Computed values

formula; symmetry; theory; result
Sr2Pd4Ge3Si; P-4m2; r2SCAN; "nearest neighbours (Pd–Ge) 2.50 Å; nearest neighbours (Pd–Si) 2.50 Å; nearest neighbours (Sr–Ge) 3.33 Å"
FeAuZn; P4/nmm, #129; r2SCAN; "nearest neighbours (Fe–Fe) 2.45 Å; nearest neighbours (Fe–Zn) 2.61 Å; nearest neighbours (Au–Zn) 2.66 Å"
RhV3Te8; C2/m, #12; r²SCAN+rVV10; "nearest neighbours (V–Te) 2.60 Å; nearest neighbours (Rh–Te) 2.66 Å"
Ca2Pd4AuGa3; P-4m2; r2SCAN; "nearest neighbours (Pd–Ga) 2.43 Å; nearest neighbours (Pd–Au) 2.70 Å; nearest neighbours (Ca–Pd) 3.05 Å"
Rb3Y2PuSe6; C2/m; r²SCAN+rVV10; "nearest neighbours (Y–Se) 2.89 Å; nearest neighbours (Pu–Se) 2.94 Å; nearest neighbours (Rb–Se) 3.39 Å"
Y6SiTe3S2; C2/m; r²SCAN+rVV10; "nearest neighbours (Y–Si) 2.78 Å; nearest neighbours (Y–S) 2.80 Å; nearest neighbours (Y–Te) 3.11 Å"
Pb2MnNpS5; Cmc21; r2SCAN; "nearest neighbours (Mn–S) 2.35 Å; nearest neighbours (Np–S) 2.68 Å; nearest neighbours (Pb–S) 2.84 Å"
PbY2O2; I4/mmm, #139; r2SCAN; "nearest neighbours (Y–O) 2.21 Å; nearest neighbours (Pb–Y) 3.63 Å"
Re3S4Br; P2_1/c, #14; r2SCAN; "nearest neighbours (Re–S) 2.38 Å; nearest neighbours (Re–Br) 2.62 Å"
LaSc2Pt2; I4/mmm, #139; r2SCAN; "nearest neighbours (Sc–Pt) 2.70 Å; nearest neighbours (La–Pt) 3.42 Å"
C18H28N2Si2; P-1; r²SCAN+rVV10; "nearest neighbours (H–C) 1.08 Å; nearest neighbours (N–C) 1.33 Å; nearest neighbours (C–C) 1.38 Å; nearest neighbours (Si–C) 1.87 Å"
CrNi2Pd9; P4/mmm, #123; r2SCAN; "nearest neighbours (Ni–Pd) 2.70 Å; nearest neighbours (Pd–Pd) 2.71 Å; nearest neighbours (Cr–Pd) 2.72 Å"
YScF6; Fm-3m, #225; r2SCAN; "nearest neighbours (Sc–F) 2.02 Å; nearest neighbours (Y–F) 2.17 Å"
Li2BaSe2; I4/mmm, #139; r2SCAN; "nearest neighbours (Li–Se) 2.56 Å; nearest neighbours (Ba–Se) 3.47 Å"
ordered Rb1.5K0.5WS4; P-3m1, #164; r²SCAN+rVV10; "nearest neighbours (W–S) 2.16 Å; nearest neighbours (K–S) 2.98 Å; nearest neighbours (Rb–S) 3.26 Å"
V2Pd8Al; C2/m, #12; r2SCAN; "nearest neighbours (Pd–Al) 2.65 Å; nearest neighbours (V–Pd) 2.66 Å"
Sr2HfO4; Pbam, #55; r2SCAN; "nearest neighbours (Hf–O) 2.06 Å; nearest neighbours (Sr–O) 2.48 Å"
Li2CeSnCl8; P-1, #2; r²SCAN+rVV10; "nearest neighbours (Li–Cl) 2.33 Å; nearest neighbours (Ce–Cl) 2.60 Å; nearest neighbours (Sn–Cl) 2.74 Å"
Ca2Co5Ge4; Fmmm, #69; r2SCAN; "nearest neighbours (Co–Ge) 2.27 Å; nearest neighbours (Ca–Ge) 3.12 Å"
C18H17NO3S; P-1, #2; r²SCAN+rVV10; "nearest neighbours (H–N) 1.03 Å; nearest neighbours (C–H) 1.08 Å; nearest neighbours (C–O) 1.24 Å; nearest neighbours (C–C) 1.36 Å; nearest neighbours (C–N) 1.38 Å; nearest neighbours (C–S) 1.75 Å"
Hf2Ni2Sn; P4/mbm, #127; r2SCAN; "nearest neighbours (Ni–Ni) 2.50 Å; nearest neighbours (Hf–Ni) 2.67 Å; nearest neighbours (Ni–Sn) 2.77 Å"
CaMg5Ag2; Immm; r2SCAN; "nearest neighbours (Mg–Ag) 2.75 Å; nearest neighbours (Ca–Ag) 3.23 Å"
C20H12N4S4; P-1, #2; r²SCAN+rVV10; "nearest neighbours (C–H) 1.08 Å; nearest neighbours (C–N) 1.33 Å; nearest neighbours (C–S) 1.77 Å"
SrZnMnSe3; Cmcm, #63; r2SCAN; "nearest neighbours (Zn–Se) 2.42 Å; nearest neighbours (Mn–Se) 2.77 Å; nearest neighbours (Sr–Se) 3.14 Å"
Li2ThCl8; C2/m, #12; r²SCAN+rVV10; "nearest neighbours (Cl–Cl) 2.02 Å; nearest neighbours (Li–Cl) 2.32 Å; nearest neighbours (Th–Cl) 2.68 Å"
TiVIrAl; F-43m, #216; r2SCAN; "nearest neighbours (Ti–Ir) 2.66 Å; nearest neighbours (Ti–V) 2.66 Å; nearest neighbours (V–Al) 2.66 Å"
CaAgIn3; P2_1/m, #11; r2SCAN; "nearest neighbours (Ag–In) 2.78 Å; nearest neighbours (Ca–Ag) 3.28 Å"
HfCu4Au; F-43m, #216; r2SCAN; "nearest neighbours (Cu–Cu) 2.43 Å; nearest neighbours (Cu–Au) 2.86 Å; nearest neighbours (Hf–Cu) 2.86 Å"
CsZn4P3; P4/mmm, #123; r2SCAN; "nearest neighbours (Zn–P) 2.39 Å; nearest neighbours (Cs–P) 3.72 Å"
Li3SmTb2Te6; C2/m, #12; r²SCAN+rVV10; "nearest neighbours (Li–Te) 3.01 Å; nearest neighbours (Tb–Te) 3.08 Å; nearest neighbours (Sm–Te) 3.12 Å"
Y3Si2S8At; C2/c, #15; r2SCAN; "nearest neighbours (Si–S) 2.11 Å; nearest neighbours (Y–S) 2.85 Å; nearest neighbours (Y–At) 3.17 Å"
Ba4Nb2TeO12; R3m, #160; r2SCAN; "nearest neighbours (Nb–O) 1.83 Å; nearest neighbours (Te–O) 1.88 Å; nearest neighbours (Ba–O) 2.70 Å"